According to r2SCAN shifted to the HSE06 gap, lithium zirconium fluoride (Li$_4$ZrF$_8$) [Pnma] has an a-axis refractive index at 589 nm of 1.49, a refractive index at 589 nm for light polarized along b of 1.48 and a RI at 589 nm (along c) of 1.49.
At the hybrid DFT (HSE06) level, lead mercury fluoride (PbHg$_2$F$_6$) [Cmce] shows a theoretical bandgap of 2.75 eV.
At the HSE06+SOC level, In0.375Al0.625P/GaAs on GaAs(001) shows a CBM of the second layer relative to the first layer of -0.037 eV, a VBM of the first layer relative to the second layer of -0.800 eV, a theoretical band gap of the first layer of 2.141 eV and a theoretical band gap of the second layer of 1.304 eV.
According to DFT (r2SCAN), magnesium zinc sulfide (MgZnS$_2$) [Pmc2$_1$] has an energy per atom referenced to the R3m structure of -7.63 meV/atom.